DFT results

| Compound | Space group | Case | Functional | Volume [Å³/atom] |
|---|---|---|---|---|
| InTi₂Hf₃ | Cmmm | P = 3 GPa | r2SCAN+D3(BJ) | 19.5 |
| Ga₂Pd₃Mg₃ | Cmcm | - | r²SCAN | 17.0 |
| In₃TeSeS₂ | P1̄ | P1̄ configuration, 80% heteroatomic pairs | r²SCAN | 25.3 |
| RuCo2NiSi8 | P4/mmm | +1% biaxial strain in the (001) plane | GGA-PBEsol | 13.2 |